| formula | method | valence band offset ΔEv (positive if lower in the substrate) [eV] | conduction band offset ΔEc (positive if lower in the substrate) [eV] |
|---|---|---|---|
| tetragonal Cu₂ZnSnSe₄(100) covered by antifluorite Na₂O(110) | r2SCAN+rVV10 with HSE06 band edges | -1.11 | 1.72 |